Computed values

KTaO3 (Cmmm), neutral Ta vacancy, 40-atom cell by PBEsol => total spin magnetic moment of the cell 1 μB, largest atomic spin magnetic moment 0.292 μB